Calculated properties

We ran PBEsol on MgBeZn$_{4}$Se$_{2}$Te$_{4}$ in #8 and found that its volume is 25.6 Å³ per atom. When Ga5AsSb4 in I-4 is calculated with r²SCAN, the volume is 27.5 Å³ per atom. When stannite copper zinc germanium sulfide (-1.5% biaxial strain in the (001) plane) is calculated with r²SCAN, the volume is 18.3 Å³ per atom. We ran r2SCAN+rVV10 on tungsten diarsenide in #12 and found that its volume is 16.9 Å³ per atom.